{"compound": "YMn2Ge2", "space_group": "Fmmm", "method": "DFT (PBEsol)", "cell volume (20 atoms) [Å³]": 322.6}
{"compound": "LaYAl2S6", "space_group": "R32", "method": "vdW-DF-cx", "cell volume (hexagonal axes, 30 atoms) [Å³]": 596.0}
{"compound": "Nb5W", "space_group": "Cmmm", "method": "PET-OMat-S (machine-learned potential)", "cell volume (Z = 2) [Å³]": 214.4}
{"compound": "PbCl2-type zirconium diantimonide", "method": "r2SCAN+rVV10", "cell volume (Z = 4) [Å³]": 287.9}
{"compound": "Al3CuY2", "space_group": "P3m1", "method": "PET-OMat-S (machine-learned potential)", "cell volume (Z = 1) [Å³]": 123.6}
{"compound": "Ni2PtCo3", "space_group": "P2/m", "method": "PET-OMat-S (machine-learned potential)", "cell volume (Z = 1) [Å³]": 70.86}
{"compound": "Sn4Au2Pd", "space_group": "P-1", "method": "PET-OMAD-S (machine-learned potential)", "cell volume [Å³]": 157.5, "number of formula units Z": 1, "volume per atom [Å³]": 22.51}
{"compound": "SnReSe4", "space_group": "P2/m", "method": "rev-vdW-DF2", "cell volume [Å³]": 139.3, "number of atoms in the cell": 6}